Computed values

HfV2TiO8 (Cmm2, No. 35) / DFT (PBEsol) / cell volume: 252.1 Å³ / number of formula units Z: 2
Mg5Zr3 (I4/mmm, No. 139) / DFT (PBEsol) / cell volume: 344.5 Å³ / number of atoms in the cell: 16
Fe7Pt9 (I4/mmm, No. 139) / DFT (r2SCAN) (remark: not the ground state) / cell volume (32 atoms): 455.8 Å³
RbLaCu4O8 (Pban, No. 50) / hybrid DFT (HSE06) / cell volume (Z = 2): 417.2 Å³
ZrTaC2 (R-3m) / DFT (LDA) / cell volume (hexagonal axes): 138.5 Å³ / number of formula units Z: 3
PbGe3SSe3 (R3m, No. 160) / DFT (PBE) / cell volume (hexagonal axes, 24 atoms): 584.0 Å³
SrLa2Au (P4mm, No. 99) / DFT (r2SCAN) / cell volume: 141.4 Å³ / number of formula units Z: 1 / volume per atom: 35.35 Å³
S (P3221, No. 154) / PBE+D3(BJ) / cell volume (3 atoms): 71.50 Å³ / volume per atom: 23.83 Å³
BaZnHgGa2 (Imm2, No. 44) / r²SCAN+SOC / cell volume (Z = 2): 234.4 Å³
Pt (Fm-3m) / PET-OMat-S (machine-learned potential) / cell volume (4 atoms): 62.51 Å³
NaNi4As3 (P4/mmm, No. 123) / DFT (r2SCAN) / cell volume: 118.8 Å³ / number of atoms in the cell: 8 / volume per atom: 14.85 Å³
NaInSi2O6 pyroxene / DFT (r2SCAN) / cell volume (40 atoms): 466.0 Å³
ordered Sn0.75Si0.25 (Imm2, No. 44) / DFT (PBEsol) / cell volume (16 atoms): 487.5 Å³ / volume per atom: 30.47 Å³
BaCaTi2O6 (I-42m, No. 121) / PBE+U / cell volume: 250.3 Å³ / number of formula units Z: 2 / volume per atom: 12.51 Å³
Cu2SnTeS2 (Imm2) / DFT (r2SCAN) / cell volume (12 atoms): 271.0 Å³
BaInSn4 (Immm, No. 71) / DFT (r2SCAN) / cell volume (12 atoms): 372.1 Å³
In2PbBr2I2 (C2/m, No. 12) / DFT (PBEsol) / cell volume: 514.0 Å³ / number of formula units Z: 2 / volume per atom: 36.72 Å³
LaAgGeS4 (Ama2, No. 40) / r²SCAN+rVV10 / cell volume: 638.4 Å³ / number of formula units Z: 4 / volume per atom: 22.80 Å³
SnSi6C7 (R3m, No. 160) / DFT (PBE) / cell volume (hexagonal axes, Z = 3): 474.0 Å³
BaIrBi2 (Cmcm) / DFT (PBEsol) / cell volume (16 atoms): 468.8 Å³
Ag6Au2Te3Se (R3) / hybrid DFT (HSE06) / cell volume (hexagonal axes, 36 atoms): 899.9 Å³
Mg2Ir3Sb (P-3m1, No. 164) / DFT (PBEsol) / cell volume (6 atoms): 91.65 Å³ / volume per atom: 15.28 Å³
Au2CuSbS4 (I-42m, No. 121) / hybrid DFT (HSE06) / cell volume: 356.3 Å³ / number of formula units Z: 2
Nb5Mn4Cu (P4/mmm) / DFT (r2SCAN) / cell volume: 143.7 Å³ / number of atoms in the cell: 10 / volume per atom: 14.37 Å³
Ti5Nb5V2 (C2/m, No. 12) / DFT (r2SCAN) / cell volume (24 atoms): 411.4 Å³
skippenite (Bi2TeSe2) (R-3m) / r²SCAN+rVV10 / cell volume (hexagonal axes, 15 atoms): 465.8 Å³ / volume per atom: 31.05 Å³
Th3P4-type La3Te4 / DFT (r2SCAN) / cell volume: 916.7 Å³ / number of formula units Z: 4
Cd5SeTe4 (C2/m) / revPBE / cell volume: 560.8 Å³ / number of formula units Z: 2 / volume per atom: 28.04 Å³
Cs4SeSO6 (P3m1, No. 156) / SevenNet-l3i5 (machine-learned potential) / cell volume: 302.3 Å³ / number of formula units Z: 1
WO2(TeO3) (C2) / r²SCAN+D4 / cell volume: 380.2 Å³ / number of formula units Z: 4 / volume per atom: 13.58 Å³
A15 V3As (Pm-3n) / DFT (PBEsol) / cell volume: 102.2 Å³ / number of formula units Z: 2 / volume per atom: 12.78 Å³
SrYPt2Zn (F222, No. 22) / PET-MAD-S 1.6 (machine-learned potential) / cell volume (Z = 4): 458.5 Å³